Simulation summary

Within r2SCAN meta-GGA, Ba₄Bi₃O₁₁ (Amm2) is found to have a states at Fermi level with spin-orbit coupling of 0.15 per eV per atom. Within r²SCAN+rVV10, LaHfSbO₅ (P2₁/c) is found to have a density of 7.20 g/cm³, an energy above competing phases of 32 meV/atom and a cohesive energy of 6.61 eV/atom. Within HSE06 hybrid DFT, ZrInSn (Cmcm) (remark: doubtful: the k-mesh, or the interpolation on it, may be too coarse) is found to have a density of states within about 0.2 eV of the Fermi level of 0.385 states/eV per atom. TlSn₂Br₅ (I4/mcm) was studied in r²SCAN+rVV10, where its nearest neighbours (Sn–Br) equals 2.77 Å and its nearest neighbours (Tl–Br) equals 3.49 Å. InGa₂Al₃Sb₆ (Pmm2) was studied in DFT (PBEsol), where its lowest optical phonon at the zone centre (negative if imaginary) equals 37.24 cm⁻¹, its mean lattice thermal conductivity at 300 K equals 14.42 W/(m K) and its mean lattice thermal conductivity at 300 K with a single isotope of each element equals 14.55 W/(m K). Hf₂ZnN (R3̄m) ((0001) biaxial strain, ε = -1.2%) was studied in r2SCAN meta-GGA, where its strain normal to the (0001) plane equals 0.994 %. MnFeInGa (Pmmm) (-3% equibiaxial strain in (010), other strain components zero) was studied in HSE06 hybrid DFT, where its magnetic moment equals 1.67 μB/atom. a film of NiAl(110) on PbSe(110) was studied in r²SCAN+rVV10, where its shortest distance across equals 2.43 Å.